Calculated properties

| compound | space group | theory | ambipolar mobility [cm²/Vs] |
|---|---|---|---|
| MgTe | F-43m, no. 216 | PBEsol, with HSE06's band energies | 61 |